Computed values

According to r2SCAN, tetragonal GaZnRh2 (P4/mmm, no. 123) has an imaginary dielectric function ε_2 (interband only) at 3 eV of 12 and an imaginary dielectric function ε_2 (interband only) at 5 eV of 4.3.
According to r2SCAN, orthorhombic Pd2RhSc5 (Pbam, no. 55) has an imaginary dielectric function ε_2 (interband only) at 0.5 eV of 59, an imaginary dielectric function ε_2 (interband only) at 0.75 eV of 44, an imaginary dielectric function ε_2 (interband only) at 1 eV of 34, an imaginary dielectric function ε_2 (interband only) at 1.25 eV of 34, an imaginary dielectric function ε_2 (interband only) at 1.5 eV of 23 and an imaginary dielectric function ε_2 (interband only) at 2 eV of 15.
According to r2SCAN, hexagonal PdScSb (P63mc, no. 186) has an imaginary dielectric function ε_2 (interband only) at 3 eV of 15 and an imaginary dielectric function ε_2 (interband only) at 5 eV of 9.0.
At the r2SCAN level, monoclinic PtTiSi (P21/m, no. 11) shows an imaginary dielectric function ε_2 (interband only) at 0.5 eV of 30, an imaginary dielectric function ε_2 (interband only) at 0.75 eV of 28, an imaginary dielectric function ε_2 (interband only) at 1 eV of 24, an imaginary dielectric function ε_2 (interband only) at 1.25 eV of 28, an imaginary dielectric function ε_2 (interband only) at 1.5 eV of 29 and an imaginary dielectric function ε_2 (interband only) at 2 eV of 26.
At the r2SCAN level, tetragonal SnGa3Cu4Sr2 (P-4m2, no. 115) shows an imaginary dielectric function ε_2 (interband only) at 0.5 eV of 81, an imaginary dielectric function ε_2 (interband only) at 0.75 eV of 55, an imaginary dielectric function ε_2 (interband only) at 1 eV of 28, an imaginary dielectric function ε_2 (interband only) at 1.25 eV of 26, an imaginary dielectric function ε_2 (interband only) at 1.5 eV of 33 and an imaginary dielectric function ε_2 (interband only) at 2 eV of 13.
According to r2SCAN, cubic FeZr (Pm-3m, no. 221) has an imaginary dielectric function ε_2 (interband only) at 0.5 eV of 33, an imaginary dielectric function ε_2 (interband only) at 0.75 eV of 49, an imaginary dielectric function ε_2 (interband only) at 1 eV of 47, an imaginary dielectric function ε_2 (interband only) at 1.25 eV of 39, an imaginary dielectric function ε_2 (interband only) at 1.5 eV of 31 and an imaginary dielectric function ε_2 (interband only) at 2 eV of 24.
At the r2SCAN level, rhombohedral Zn3AgMg4 (R-3m, no. 166) shows an imaginary dielectric function ε_2 (interband only) at 0.5 eV of 45, an imaginary dielectric function ε_2 (interband only) at 0.75 eV of 35, an imaginary dielectric function ε_2 (interband only) at 1 eV of 47, an imaginary dielectric function ε_2 (interband only) at 1.25 eV of 74, an imaginary dielectric function ε_2 (interband only) at 1.5 eV of 33 and an imaginary dielectric function ε_2 (interband only) at 2 eV of 10.
At the r2SCAN+rVV10 level, hexagonal InTe (P63/mmc, no. 194) shows an imaginary dielectric function ε_2 (interband only) at 0.5 eV of 11, an imaginary dielectric function ε_2 (interband only) at 0.75 eV of 12, an imaginary dielectric function ε_2 (interband only) at 1 eV of 9.2, an imaginary dielectric function ε_2 (interband only) at 1.25 eV of 8.2, an imaginary dielectric function ε_2 (interband only) at 1.5 eV of 10 and an imaginary dielectric function ε_2 (interband only) at 2 eV of 8.2.
According to r2SCAN, ZnIn3 (P4/mmm) has an imaginary dielectric function ε_2 (interband only) at 0.5 eV of 167, an imaginary dielectric function ε_2 (interband only) at 0.75 eV of 78, an imaginary dielectric function ε_2 (interband only) at 1 eV of 61, an imaginary dielectric function ε_2 (interband only) at 1.25 eV of 51, an imaginary dielectric function ε_2 (interband only) at 1.5 eV of 30 and an imaginary dielectric function ε_2 (interband only) at 2 eV of 12.
According to r2SCAN, tetragonal Zn2AuTa (P4mm, no. 99) has an imaginary dielectric function ε_2 (interband only) at 0.5 eV of 30, an imaginary dielectric function ε_2 (interband only) at 0.75 eV of 20, an imaginary dielectric function ε_2 (interband only) at 1 eV of 34, an imaginary dielectric function ε_2 (interband only) at 1.25 eV of 28, an imaginary dielectric function ε_2 (interband only) at 1.5 eV of 31 and an imaginary dielectric function ε_2 (interband only) at 2 eV of 23.
At the r2SCAN level, orthorhombic PdLaO3 (Pnma, no. 62) shows an imaginary dielectric function ε_2 (interband only) at 0.5 eV of 8.4, an imaginary dielectric function ε_2 (interband only) at 0.75 eV of 5.0, an imaginary dielectric function ε_2 (interband only) at 1 eV of 3.6, an imaginary dielectric function ε_2 (interband only) at 1.25 eV of 4.1, an imaginary dielectric function ε_2 (interband only) at 1.5 eV of 8.4 and an imaginary dielectric function ε_2 (interband only) at 2 eV of 8.8.
At the r2SCAN level, tetragonal In5CoCe (P4/mmm, no. 123) shows an imaginary dielectric function ε_2 (interband only) at 0.5 eV of 60, an imaginary dielectric function ε_2 (interband only) at 0.75 eV of 43, an imaginary dielectric function ε_2 (interband only) at 1 eV of 42, an imaginary dielectric function ε_2 (interband only) at 1.25 eV of 38, an imaginary dielectric function ε_2 (interband only) at 1.5 eV of 34 and an imaginary dielectric function ε_2 (interband only) at 2 eV of 28.
According to r2SCAN, orthorhombic AlCuPtPd (Pmmm, no. 47) has an imaginary dielectric function ε_2 (interband only) at 0.5 eV of 21, an imaginary dielectric function ε_2 (interband only) at 0.75 eV of 37, an imaginary dielectric function ε_2 (interband only) at 1 eV of 55, an imaginary dielectric function ε_2 (interband only) at 1.25 eV of 42, an imaginary dielectric function ε_2 (interband only) at 1.5 eV of 31 and an imaginary dielectric function ε_2 (interband only) at 2 eV of 22.
According to r2SCAN, tetragonal Pd3Zr2Mg (P4/mmm, no. 123) has an imaginary dielectric function ε_2 (interband only) at 0.5 eV of 116, an imaginary dielectric function ε_2 (interband only) at 0.75 eV of 47, an imaginary dielectric function ε_2 (interband only) at 1 eV of 29, an imaginary dielectric function ε_2 (interband only) at 1.25 eV of 22, an imaginary dielectric function ε_2 (interband only) at 1.5 eV of 15 and an imaginary dielectric function ε_2 (interband only) at 2 eV of 9.2.
According to r2SCAN, ε-InNi (P6/mmm, no. 191) has an imaginary dielectric function ε_2 (interband only) at 0.5 eV of 32, an imaginary dielectric function ε_2 (interband only) at 0.75 eV of 36, an imaginary dielectric function ε_2 (interband only) at 1 eV of 39, an imaginary dielectric function ε_2 (interband only) at 1.25 eV of 29, an imaginary dielectric function ε_2 (interband only) at 1.5 eV of 21 and an imaginary dielectric function ε_2 (interband only) at 2 eV of 15.
At the r2SCAN level, tetragonal PdZr4Mg (P4/mmm, no. 123) shows an imaginary dielectric function ε_2 (interband only) at 3 eV of 12 and an imaginary dielectric function ε_2 (interband only) at 5 eV of 7.5.